First-principles data

Compound	Theory	Interface energy [J/m^2]
Y3Ge5 on InAlP2(001)	r²SCAN	-0.291
film of Zr₃Si₂ on c-BN (110)	r²SCAN	3.63
Sc3In on SiGe(001)	r²SCAN	-1.23
film of V₃Pd on InP (001)	r²SCAN	-0.09
film of NiGa on Si (111)	r²SCAN	0.43
Zr3In on GaP(001)	r²SCAN	-0.79
film of Sm on InAs (110)	r²SCAN	-2.43
film of HfSn on ZnSe (001)	r²SCAN	0.01
film of Lu on 3C-SiC (110)	r²SCAN	0.79
film of Cr on AlAs (110)	r²SCAN	1.83
film of TiAl on CdSe (101̄0)	r²SCAN	0.18
film of PdCu on Ge (111)	r²SCAN	-0.36
film of V on CdTe (001)	r²SCAN	0.73
film of NiSb on diamond (001)	r²SCAN	3.96
film of ScAl₃ on 3C-SiC (110)	r²SCAN	1.64
LaSi2 on CdZnTe2(110)	r²SCAN	-0.15
film of WB₂ on Ge (001)	r²SCAN	1.79
film of TiSi₂ on Si (001), with segregated O	r²SCAN	0.84
film of ZrCr₂ on AlGaN₂ (101̄0)	r²SCAN	0.45